First-principles data

BP2Ru3Sc3 in P-62m / r2SCAN meta-GGA / unit cell volume: 126.8 Å³ / number of formula units Z: 1
zinc telluride (ZnTe) in P63mc / bond-order (force field) / unit cell volume: 219.2 Å³ / number of atoms in the cell: 8
Br3H4NSn in R3 / PBEsol+D3(BJ) (remark: doubtful: it relaxed to a cell whose proportions differ from the given one's by over 8%) / unit cell volume (hexagonal axes): 537.3 Å³ / number of formula units Z: 3 / volume per atom: 19.90 Å³
LaScSi in I4/mmm / PET-OMat-S (machine-learned potential) / unit cell volume (12 atoms): 305.2 Å³
MoTa3W2 in Cmmm / GGA-PBEsol / unit cell volume: 394.5 Å³ / number of atoms in the cell: 24
AgMg16Zn12 in Cm / r2SCAN meta-GGA / unit cell volume: 1042 Å³ / number of atoms in the cell: 58
B9Ga4N9Se4 in P3m1 / r2SCAN+rVV10 / unit cell volume: 727.5 Å³ / number of formula units Z: 2
Hf3S2Se10Sn3 in Cm / r2SCAN+D3(BJ) / unit cell volume (Z = 2): 918.2 Å³
MgGa(CN2)2(OH) in Cc / r2SCANh / unit cell volume: 831.2 Å³ / number of atoms in the cell: 80
ZrAgZnC2 in I-4m2 / GGA-PBE / unit cell volume (10 atoms): 191.5 Å³
sodium thioarsenite (Na3AsS3) in R3c / r2SCAN+rVV10 / unit cell volume (hexagonal axes): 904.3 Å³ / number of atoms in the cell: 42 / volume per atom: 21.53 Å³
Ca4O10Sn3 in I4/mmm / N12 / unit cell volume: 445.3 Å³ / number of atoms in the cell: 34 / volume per atom: 13.10 Å³
Pb3HfZrSnO9 in P3m1 / GGA-PBEsol / unit cell volume (15 atoms): 212.0 Å³
NdBiSbO4Br in I4/mmm / GGA-PBEsol / unit cell volume: 538.4 Å³ / number of atoms in the cell: 32 / volume per atom: 16.83 Å³
CdCl4Ge in P3m1 / r2SCAN+D4 / unit cell volume: 153.0 Å³ / number of formula units Z: 1
F2O2Se2 in C2 / r2SCAN+rVV10 / unit cell volume: 187.8 Å³ / number of atoms in the cell: 12 / volume per atom: 15.65 Å³